When Na2CdO2 [Cc] is calculated with hybrid DFT (HSE06), the magnetic moment is 0.00 μB per formula unit. When Nb8Si11As5 [Amm2, no. 38] is calculated with DFT (r2SCAN), the magnetic moment is 0.00 μB per formula unit. When CaSn3 [R-3m, no. 166] is calculated with DFT (r2SCAN), the magnetic moment is 0.00 μB per formula unit. We ran DFT (PBE) on Fe3InC [Pm-3m] (remark: another spin order may be lower) and found that its magnetic moment is 3.30 μB per formula unit. When BaAg2GeS4 [I222, no. 23] is calculated with DFT (r2SCAN), the magnetic moment is 0.00 μB per formula unit. When Mn4Co4Rh4SnSb3 [Cmmm, no. 65] is calculated with DFT (r2SCAN), the magnetic moment is 23.01 μB per formula unit. When BaSr4O5 [R-3m, no. 166] is calculated with hybrid DFT (HSE06), the magnetic moment is 0.00 μB per formula unit. When LaIrZn [Pnma, no. 62] is calculated with DFT (r2SCAN), the magnetic moment is 0.00 μB per formula unit. When MoSi3C4 [Fmm2, no. 42] is calculated with r2SCAN+rVV10 (remark: another spin order may be lower), the magnetic moment is 1.98 μB per formula unit. We ran DFT (r2SCAN) on Al18AsN17 [Pmc21, no. 26] and found that its magnetic moment is 0.00 μB per formula unit. When Ho-211 (BaHo2CuO5) is calculated with DFT (PBEsol) (remark: in its own antiferromagnetic order; 4f moments left out), the magnetic moment is 0.00 μB per formula unit. When Mg3Zn5Pt4O16 [Cmm2, no. 35] is calculated with DFT (r2SCAN), the magnetic moment is 0.00 μB per formula unit. We ran r2SCAN+rVV10 on Mn2RhTe6 [C2/m, no. 12] (remark: the magnetic order is undecided) and found that its magnetic moment is 0.00 μB per formula unit. When RaPt [Pm-3m, no. 221] is calculated with DFT (PBE), the magnetic moment is 0.00 μB per formula unit. We ran DFT (r2SCAN) on SrPdNpO6 [P-31c] and found that its magnetic moment is 1.00 μB per formula unit. When TiTa2Nb [P4/mmm, no. 123] is calculated with DFT (r2SCAN), the magnetic moment is 0.00 μB per formula unit.